compound  space group  system  theory  result
AsBa2BiGe  P21/m  -  r2SCAN+rVV10  mean energy of the filled arsenic 4p states measured from the Fermi level -2.02 eV
strontium gallate  P21/c  Mn_Ga center  the study of a defect in HSE06 (with r2SCAN's lattice and size correction)  E_C − E_D (HSE06) 3.12 eV; defect acceptor ionization energy E_A − E_V calculated with HSE06 3.53 eV; deepest defect transition level measured from the nearer of the VBM and CBM (HSE06) 1.87 eV
K2TlRh3F12 (potassium thallium rhodium fluoride)  R-3m  -  r2SCAN shifted to the HSE06 gap  n(E ⊥ c) at 589 nm 1.83; refractive index for 589 nm light polarised parallel to the c-axis 1.72
CuFr5O2Te  P4/mmm  under biaxial strain of -2% in the (110) plane  GGA-PBEsol  lowest optical phonon frequency at Γ (imaginary shown as negative) 23.69 1/cm